In2NP (P-4m2) by MACE-MPA-0 (machine-learned potential) → unit cell volume (4 atoms) 81.82 Å³, volume per atom 20.46 Å³
Zr3CAs (Cmcm) by r²SCAN → cell volume V (Z = 4) 345.6 Å³